First-principles data

Compound & Symmetry & Case & Method & Remark & Result \\
\hline
BaSc2S4 & Pnma & electrons & HSE06 with spin–orbit coupling & - & highest power factor normalised by the relaxation time at room temperature 3.9 ×10¹⁰ W/(m K² s); highest power factor normalised by the relaxation time at 600 K 10 ×10¹⁰ W/(m K² s); highest power factor normalised by the relaxation time at 900 K 17 ×10¹⁰ W/(m K² s) \\
Ba4IrGa3 & Pmm2 & - & DFT (r2SCAN) & - & elastic modulus c$_{11}$ 59.9 GPa; elastic modulus c$_{12}$ 12.6 GPa; elastic modulus c$_{13}$ 18.0 GPa; elastic modulus c$_{22}$ 49.8 GPa; elastic modulus c$_{23}$ 26.2 GPa; elastic modulus c$_{33}$ 27.5 GPa \\
tetragonal SrTiO$_3$ (strontium titanate) & P4mm & - & DFT (r2SCAN) & - & maximum electronic contribution to the Pockels coefficient 1.61 pm/V \\
Ag2CdSiS4 & Pmn21 & - & DFT (r2SCAN) & - & phonon frequency ω of the mode with the highest Raman intensity 393 cm⁻¹; percentage contribution of the strongest mode to the total integrated Raman intensity 22; scattering efficiency of the strongest Raman-active phonon 500 ×10⁻⁹ per cm per sr; Raman efficiency (total) 2300 ×10⁻⁹ per cm per sr; mean ε$_∞$ 5.77 \\
monoclinic Bi$_2$Ir$_3$S$_2$ & C2/m & - & DFT (r2SCAN) & - & n(S 3p) per atom summed over filled states 4.4; centre of gravity of the occupied S 3p states with respect to the Fermi energy -5.18 eV \\
orthorhombic ordered CaTe$_{0.75}$Se$_{0.25}$ & Cmmm & - & r2SCAN+rVV10 & - & CBM effective mass 0.38 m_0 \\
orthorhombic Ac$_3$N$_4$Np & Pmn2$_1$ & - & DFT (r2SCAN) & - & mean Bader atomic volume of actinium 27.1 Å3; mean Bader atomic volume of neptunium 24.6 Å3; mean Bader atomic volume of nitrogen 20.1 Å3 \\
tetragonal C$_2$LuN$_9$Si$_6$Th$_2$ & P4bm & - & hybrid DFT (HSE06) & - & calculated electronic band gap 3.21 eV \\
cubic CuIn$_5$Se$_8$ & F$\bar{4}$3m & - & r2SCAN+rVV10 & - & B$_0$ 65 GPa \\
tetragonal CuO$_6$Ru$_2$ & P4$_2$/mnm & - & DFT (r2SCAN) & - & dν/dP of the highest-wavenumber mode 4.6 cm-1/GPa; Grüneisen constant of the highest-frequency vibration 1.21; elastic bulk modulus 195 GPa \\
xenotime-type holmium arsenate & - & - & DFT (r2SCAN) & 4f levels left out & band gap pressure coefficient 40.6 meV/GPa; calculated derivative of the band gap with respect to ln V -5.92 eV; calculated volume deformation potential of the minimum direct band gap -5.92 eV; incompressibility K 146 GPa \\
tetragonal AsBaGaIr$_2$ & I4mm & - & DFT (r2SCAN) & - & interband imaginary permittivity ε″ at 3 eV 12; interband imaginary permittivity ε″ at 5 eV 6.8 \\
orthorhombic Ga$_2$Sn$_4$Sr & Cmmm & - & DFT (r2SCAN) & - & Ga quadrupolar coupling constant C$_Q$ (absolute value) 6.10 MHz; Ga NQR frequency ν$_{NQR}$ (highest line) 3.23 MHz \\
tetragonal AgAlCd$_2$Te$_4$ & I$\bar{4}$2m & silver vacancy (VAg) & hybrid DFT (HSE06) & - & (0/-) thermodynamic transition level above the valence band edge 0.06 eV; (0/-) thermodynamic transition level below the conduction band edge 1.77 eV \\
rhombohedral InNa$_4$S$_8$Sc$_3$ & R$\bar{3}$m & - & hybrid DFT (HSE06) & - & calculated electronic band gap 2.27 eV \\
hexagonal Cu$_3$Fe & P$\bar{6}$m2 & - & DFT (r2SCAN) & - & cell volume per atom 11.6 Å³/atom \\